N-Nb2O5 (C2/m); HISS; theoretical band gap: 3.85 eV; vs experimental value: Nb2O5 (U3O8 type): band gap = 3.3 eV